Computed values

Within DFT (r2SCAN), Nb6CoGa2 (space group P-62m) is found to have a Drude plasma energy ħΩ_p of 3.39 eV, a r.m.s. Fermi speed of 3.60 ×10⁵ m/s, a figure of merit ρ_0λ of 16.5 ×10⁻¹⁶ Ω m², a smallest intraband plasma frequency of 2.42 eV, a Drude plasma energy (maximum over directions) of 4.77 eV and a figure of merit ρλ along the optimal transport axis of 8.75 ×10⁻¹⁶ Ω m².
Within DFT (r2SCAN), Ca2Ag3InAl4 (space group P-4m2) is found to have a Drude plasma energy ħΩ_p of 5.70 eV, a r.m.s. Fermi speed of 8.13 ×10⁵ m/s, a figure of merit ρ_0λ of 12.5 ×10⁻¹⁶ Ω m², a smallest intraband plasma frequency of 5.07 eV, a Drude plasma energy (maximum over directions) of 5.99 eV and a figure of merit ρλ along the optimal transport axis of 11.1 ×10⁻¹⁶ Ω m².
Within DFT (r2SCAN), Sc2MgSn2 (space group #127) is found to have a Drude plasma energy ħΩ_p of 2.72 eV, a r.m.s. Fermi speed of 4.35 ×10⁵ m/s, a figure of merit ρ_0λ of 29.9 ×10⁻¹⁶ Ω m², a smallest intraband plasma frequency of 2.56 eV, a Drude plasma energy (maximum over directions) of 3.01 eV and a figure of merit ρλ along the optimal transport axis of 24.3 ×10⁻¹⁶ Ω m².
Within DFT (r2SCAN), HoCuGe (space group #194) is found to have a Drude plasma energy ħΩ_p of 2.85 eV, a r.m.s. Fermi speed of 4.64 ×10⁵ m/s, a figure of merit ρ_0λ of 34.4 ×10⁻¹⁶ Ω m², a smallest intraband plasma frequency of 1.83 eV, a Drude plasma energy (maximum over directions) of 3.25 eV and a figure of merit ρλ along the optimal transport axis of 26.6 ×10⁻¹⁶ Ω m².
Ba2Pt6GeB (space group R-3m) was studied in DFT (r2SCAN), where its Drude plasma energy ħΩ_p equals 3.15 eV, its r.m.s. Fermi speed equals 5.77 ×10⁵ m/s, its figure of merit ρ_0λ equals 30.3 ×10⁻¹⁶ Ω m², its smallest intraband plasma frequency equals 1.69 eV, its Drude plasma energy (maximum over directions) equals 3.66 eV and its figure of merit ρλ along the optimal transport axis equals 22.4 ×10⁻¹⁶ Ω m².
YNiRh2Ga4 (space group #166) was studied in DFT (r2SCAN), where its Drude plasma energy ħΩ_p equals 4.59 eV, its r.m.s. Fermi speed equals 5.12 ×10⁵ m/s, its figure of merit ρ_0λ equals 14.2 ×10⁻¹⁶ Ω m², its smallest intraband plasma frequency equals 2.74 eV, its Drude plasma energy (maximum over directions) equals 5.27 eV and its figure of merit ρλ along the optimal transport axis equals 11.4 ×10⁻¹⁶ Ω m².
Re3B (space group #63) was studied in DFT (r2SCAN), where its Drude plasma energy ħΩ_p equals 5.06 eV, its r.m.s. Fermi speed equals 4.65 ×10⁵ m/s, its figure of merit ρ_0λ equals 9.70 ×10⁻¹⁶ Ω m², its smallest intraband plasma frequency equals 3.90 eV, its Drude plasma energy (maximum over directions) equals 5.85 eV and its figure of merit ρλ along the optimal transport axis equals 7.51 ×10⁻¹⁶ Ω m².
Within r2SCAN+rVV10, La3Si3Cl2 (space group #12) is found to have a Drude plasma energy ħΩ_p of 1.85 eV, a r.m.s. Fermi speed of 3.34 ×10⁵ m/s, a figure of merit ρ_0λ of 51.1 ×10⁻¹⁶ Ω m², a smallest intraband plasma frequency of 0.62 eV, a Drude plasma energy (maximum over directions) of 2.84 eV and a figure of merit ρλ along the optimal transport axis of 22.8 ×10⁻¹⁶ Ω m².
Within DFT (r2SCAN), Co2NiInN (space group P4/mmm) is found to have a Drude plasma energy ħΩ_p of 2.53 eV, a r.m.s. Fermi speed of 2.54 ×10⁵ m/s, a figure of merit ρ_0λ of 23.5 ×10⁻¹⁶ Ω m², a smallest intraband plasma frequency of 2.45 eV, a Drude plasma energy (maximum over directions) of 2.57 eV and a figure of merit ρλ along the optimal transport axis of 22.3 ×10⁻¹⁶ Ω m².
Within DFT (r2SCAN), Sc4IrPd2Sn (space group #166) is found to have a Drude plasma energy ħΩ_p of 3.99 eV, a r.m.s. Fermi speed of 4.74 ×10⁵ m/s, a figure of merit ρ_0λ of 15.4 ×10⁻¹⁶ Ω m², a smallest intraband plasma frequency of 3.26 eV, a Drude plasma energy (maximum over directions) of 4.31 eV and a figure of merit ρλ along the optimal transport axis of 13.2 ×10⁻¹⁶ Ω m².
Within DFT (r2SCAN), Ba6Ga2O (space group P21/c) is found to have a Drude plasma energy ħΩ_p of 1.60 eV, a r.m.s. Fermi speed of 2.24 ×10⁵ m/s, a figure of merit ρ_0λ of 45.6 ×10⁻¹⁶ Ω m², a smallest intraband plasma frequency of 1.45 eV, a Drude plasma energy (maximum over directions) of 1.82 eV and a figure of merit ρλ along the optimal transport axis of 38.2 ×10⁻¹⁶ Ω m².
Within DFT (r2SCAN), Ca3Ni6Sn5 (space group Immm) is found to have a Drude plasma energy ħΩ_p of 3.57 eV, a r.m.s. Fermi speed of 3.99 ×10⁵ m/s, a figure of merit ρ_0λ of 17.0 ×10⁻¹⁶ Ω m², a smallest intraband plasma frequency of 2.77 eV, a Drude plasma energy (maximum over directions) of 4.07 eV and a figure of merit ρλ along the optimal transport axis of 12.3 ×10⁻¹⁶ Ω m².
Nb4GaC2As (space group #187) was studied in DFT (r2SCAN), where its Drude plasma energy ħΩ_p equals 4.25 eV, its r.m.s. Fermi speed equals 5.50 ×10⁵ m/s, its figure of merit ρ_0λ equals 15.9 ×10⁻¹⁶ Ω m², its smallest intraband plasma frequency equals 2.33 eV, its Drude plasma energy (maximum over directions) equals 4.93 eV and its figure of merit ρλ along the optimal transport axis equals 12.0 ×10⁻¹⁶ Ω m².
Within DFT (r2SCAN), Ag3Au (space group #47) is found to have a Drude plasma energy ħΩ_p of 8.36 eV, a r.m.s. Fermi speed of 13.3 ×10⁵ m/s, a figure of merit ρ_0λ of 9.70 ×10⁻¹⁶ Ω m², a smallest intraband plasma frequency of 8.08 eV, a Drude plasma energy (maximum over directions) of 8.84 eV and a figure of merit ρλ along the optimal transport axis of 8.43 ×10⁻¹⁶ Ω m².
Ba4Pa3VO12 (space group #229) was studied in DFT (r2SCAN), where its Drude plasma energy ħΩ_p equals 0.61 eV, its r.m.s. Fermi speed equals 0.52 ×10⁵ m/s, its figure of merit ρ_0λ equals 73.8 ×10⁻¹⁶ Ω m² and its degree of spin polarization of the current equals 100 %.
Zr5Zn4Ga (space group #123) was studied in DFT (r2SCAN), where its Drude plasma energy ħΩ_p equals 2.89 eV, its r.m.s. Fermi speed equals 3.47 ×10⁵ m/s, its figure of merit ρ_0λ equals 21.9 ×10⁻¹⁶ Ω m², its smallest intraband plasma frequency equals 2.23 eV, its Drude plasma energy (maximum over directions) equals 3.16 eV and its figure of merit ρλ along the optimal transport axis equals 18.6 ×10⁻¹⁶ Ω m².
Ba2ScGeS5 (space group #36) was studied in r2SCAN+rVV10, where its Drude plasma energy ħΩ_p equals 2.26 eV, its r.m.s. Fermi speed equals 10.9 ×10⁵ m/s, its figure of merit ρ_0λ equals 104 ×10⁻¹⁶ Ω m², its smallest intraband plasma frequency equals 0.07 eV, its Drude plasma energy (maximum over directions) equals 3.91 eV and its figure of merit ρλ along the optimal transport axis equals 34.8 ×10⁻¹⁶ Ω m².
Within DFT (r2SCAN), HfNi4Al8 (space group #139) is found to have a Drude plasma energy ħΩ_p of 4.15 eV, a r.m.s. Fermi speed of 4.65 ×10⁵ m/s, a figure of merit ρ_0λ of 14.5 ×10⁻¹⁶ Ω m², a smallest intraband plasma frequency of 4.12 eV, a Drude plasma energy (maximum over directions) of 4.21 eV and a figure of merit ρλ along the optimal transport axis of 13.2 ×10⁻¹⁶ Ω m².
Y4ZnS3 (space group #139) was studied in DFT (r2SCAN), where its Drude plasma energy ħΩ_p equals 2.48 eV, its r.m.s. Fermi speed equals 4.17 ×10⁵ m/s, its figure of merit ρ_0λ equals 36.6 ×10⁻¹⁶ Ω m², its smallest intraband plasma frequency equals 2.33 eV, its Drude plasma energy (maximum over directions) equals 2.75 eV and its figure of merit ρλ along the optimal transport axis equals 28.4 ×10⁻¹⁶ Ω m².
Within DFT (r2SCAN), La3Pd2Au4 (space group #12) is found to have a Drude plasma energy ħΩ_p of 3.92 eV, a r.m.s. Fermi speed of 4.69 ×10⁵ m/s, a figure of merit ρ_0λ of 16.3 ×10⁻¹⁶ Ω m², a smallest intraband plasma frequency of 3.42 eV, a Drude plasma energy (maximum over directions) of 4.20 eV and a figure of merit ρλ along the optimal transport axis of 14.6 ×10⁻¹⁶ Ω m².
Within DFT (r2SCAN), La3Ir2Ge7 (space group #65) is found to have a Drude plasma energy ħΩ_p of 3.48 eV, a r.m.s. Fermi speed of 4.50 ×10⁵ m/s, a figure of merit ρ_0λ of 19.8 ×10⁻¹⁶ Ω m², a smallest intraband plasma frequency of 2.25 eV, a Drude plasma energy (maximum over directions) of 4.00 eV and a figure of merit ρλ along the optimal transport axis of 15.1 ×10⁻¹⁶ Ω m².
Within DFT (r2SCAN), Sr12RhPd6 (space group #148) is found to have a Drude plasma energy ħΩ_p of 1.75 eV, a r.m.s. Fermi speed of 2.84 ×10⁵ m/s, a figure of merit ρ_0λ of 50.4 ×10⁻¹⁶ Ω m², a smallest intraband plasma frequency of 1.72 eV, a Drude plasma energy (maximum over directions) of 1.76 eV and a figure of merit ρλ along the optimal transport axis of 49.4 ×10⁻¹⁶ Ω m².
Cu6CoGeS8 (space group #216) was studied in DFT (r2SCAN), where its Drude plasma energy ħΩ_p equals 2.49 eV, its r.m.s. Fermi speed equals 2.77 ×10⁵ m/s, its figure of merit ρ_0λ equals 24.1 ×10⁻¹⁶ Ω m² and its degree of spin polarization of the current equals 48 %.
Ag5Au6Ga (space group #71) was studied in DFT (r2SCAN), where its Drude plasma energy ħΩ_p equals 7.47 eV, its r.m.s. Fermi speed equals 11.6 ×10⁵ m/s, its figure of merit ρ_0λ equals 10.5 ×10⁻¹⁶ Ω m², its smallest intraband plasma frequency equals 7.13 eV, its Drude plasma energy (maximum over directions) equals 7.65 eV and its figure of merit ρλ along the optimal transport axis equals 9.86 ×10⁻¹⁶ Ω m².